First-principles data

Si5Ge6C (P3m1)
functional: GFN1-xTB (tight binding)
volume: 21.5 Å³ per atom

molybdenum tribromide (C2/m)
functional: r2SCAN+rVV10
maximum phonon frequency at Γ (simulation cell): 262.1 cm^-1
maximum atom-resolved spin moment: 2.308 μ_B

rubidium calcium bromide (Pnma), (010) surface, Br-terminated, with Ca beneath, from the bulk band edges
functional: r2SCAN+rVV10
surface EA: 1.56 eV

TiRuSi (Ima2)
functional: DFT-r2SCAN
average interband ε₂ between 800 and 2500 nm: 28

R-3m YOF(0001) on Pbam Ca2SnO4(010)
functional: r2SCAN+rVV10
separation work: 0.99 J m-2
shortest interfacial contact distance: 2.24 Å
interfacial dipole energy: 1.41 eV

Li4Ba2Cu11 (P-3m1)
functional: r2SCAN+rVV10
magnetic moment: 0.00 μB/atom

CoScTe (F-43m)
functional: DFT-r2SCAN
shear modulus of elasticity: 74.1 GPa
Young's modulus of elasticity: 184 GPa
Poisson coefficient: 0.25
D_calc: 7.05 g/cm³
bulk modulus B: 121 GPa
universal anisotropy index A^U: 0.13

Hg2Cr2O8·H2O (C2/c)
functional: r2SCAN+rVV10
electric field gradient Vzz at Cr: -1.18 ×10²¹ V/m²
electric field gradient asymmetry η at the chromium nucleus: 0.52
Cr quadrupolar coupling magnitude: 4.26 MHz
highest Cr NQR frequency: 2.22 MHz
electric field gradient Vzz at H: 3.78 ×10²¹ V/m²
electric field gradient asymmetry η at the hydrogen nucleus: 0.12

La2WO6 (I4_1/acd)
functional: DFT-HSE06
calculated Eg: 4.58 eV

ordered VBr1.5Cl1.5 (P1)
functional: DFT-HSE06
calculated Eg: 2.79 eV

ordered Hf0.5Zr0.5Sb0.5P0.5 (P-3m1), 121Sb Mössbauer spectrum
functional: DFT-r2SCAN
Sb IS vs. InSb: 1.45 mm/s
Sb Mössbauer quadrupole coupling constant e²qQ: 1.82 mm/s
electric field gradient Vzz at Sb: -4.16 ×10²¹ V/m²
electric field gradient asymmetry η at the antimony nucleus: 0.00

CoIr3 (P-6m2)
functional: DFT-r2SCAN
L* (CIELAB colour): 87
color coordinate a*: 0.00
CIE 1976 b* coordinate: 2
metric chroma C*ab: 2